With r2SCAN, we obtain for Ca$_{8}$PtZn$_{2}$ (C2/m) a perceptual lightness L* of 81, a redness (a*) of -1, a CIELAB yellow-blue coordinate b* of 6 and a C*$_{ab}$ of 6. Calculations on NaBa$_{2}$YTe$_{4}$ (P2/m) with r²SCAN shifted to the HSE06 gap+SOC yield a refractive index n for 589 nm light polarised at 38° to the c axis of 2.83, a n$_{b}$(589 nm) of 2.88 and a 589 nm refractive index along an indicatrix axis inclined at 19° to a of 3.04. Calculations on stannite Cu2CdSiTe4 (I-42m) with the study of doping limits (r²SCAN+rVV10, against HSE06's band edges) yield an n-type Fermi-level pinning position below the conduction band edge of 0.765 eV and a p-type pinning level E$_{pin}$ − E$_{VBM}$ of -0.08 eV. Calculations on Cu$_{2}$Au$_{2}$Sn (P4/mbm) with r2SCAN yield a N(E$_{F}$) of 0.29 per eV per atom.